First-principles data

r²SCAN run on a-O₆₆.₆₇Hf₃₃.₃₃, substitutional selenium impurity at the oxygen site (SeO), mean value for the sites sampled (remark: the same calculation in HSE06 failed its lab check; a learned potential made the glass) finished: (2+/+) charge transition level above the VBM = 2.16 eV, (+/0) charge transition level above the VBM = 1.21 eV, (0/-) charge transition level above the VBM = 4.07 eV, (2+/0) charge transition level above the VBM = 1.68 eV
r2SCAN with HSE06 band edges run on Cu₂Ga₂TeS₃ (space group C2, no. 5), substitutional magnesium impurity at the gallium site (MgGa) finished: (0/-) charge transition level above the VBM = 0.05 eV, (0/-) charge transition level below the CBM = 1.72 eV
HSE run on SrIn₂P₂ (space group P6₃/mmc, no. 194), substitutional silicon impurity at the phosphorus site (SiP) finished: (0/-) charge transition level above the VBM = 0.01 eV, (0/-) charge transition level below the CBM = 1.01 eV
r2SCAN with HSE06 band edges run on TiSi2O6 (space group C2/c), P on Si's site finished: (+/0) charge transition level above the VBM = 4.22 eV, (+/0) charge transition level below the CBM = 1.00 eV